{"formula": "monoclinic Hf3ZrN2", "sg": "C2/m", "xc": "r²SCAN", "volume of the unit cell [Å³]": 377.5, "number of formula units Z": 4}